At the DFT (r2SCAN) level, Mn3Al (No. 139) shows a colour CIELAB (L*) of 77, a colour CIELAB (a*) of 1, a colour CIELAB (b*) of 2 and a colour CIELAB (C*) of 2.
According to DFT (r2SCAN), ZrCo4Ag (No. 216) has a colour CIELAB (L*) of 80, a colour CIELAB (a*) of 2, a colour CIELAB (b*) of 1 and a colour CIELAB (C*) of 2.